{"formula": "cubic ZnTe(100) covered by cubic TiC(100)", "xc": "r2SCAN+rVV10 with HSE06 band edges", "remark": "this method failed a lab check: a barrier's change between two metals on one substrate", "electron injection barrier [eV]": 1.88, "hole injection barrier [eV]": 0.154}
{"formula": "half-Heusler NiTiGe", "case": "uniaxially strained by +2.4% along [111], zero transverse strain", "xc": "PBEsol", "effective mass of electrons [m_0]": 0.90}
{"formula": "Al2SiS", "sg": "No. 122", "xc": "r2SCAN", "maximum Pockels coefficient r_max [pm/V]": 1.82, "(n³r)_max [pm/V]": 46.0, "highest n³r normalized by the relative permittivity in the field direction [pm/V]": 3.84}
{"formula": "Ho2O2(SO4)", "sg": "C2/c", "case": "at 600 K", "xc": "r2SCAN", "Λ_median of heat-carrying phonons [nm]": 3.8, "median velocity of the phonons responsible for heat conduction [km s⁻¹]": 2.2, "median lifetime of the phonons responsible for heat conduction [ps]": 2.1}
{"formula": "Al4PdIr2La", "sg": "No. 166", "xc": "r2SCAN", "maximum ρλ over the transport axes [×10⁻¹⁶ Ω m²]": 30.5}
{"formula": "CuSiSO2", "sg": "No. 26", "xc": "rMS-RPBEl", "density of states within about 0.2 eV of the Fermi energy [states/eV per atom]": 0.306, "spin polarisation near the Fermi level [%]": -73.39}
{"formula": "ScAl7N8", "sg": "Cm", "case": "Si on Al's site, site 4b at 0.25 0.25 0.5, in the growth that favours it most", "xc": "r2SCAN with HSE06 band edges", "remark": "further charges may be stable", "defect formation energy at mid-gap [eV]": -0.55}
{"formula": "Sn2Ni4Nd", "sg": "No. 140", "xc": "PBE", "formation energy per atom [eV per atom]": -0.4}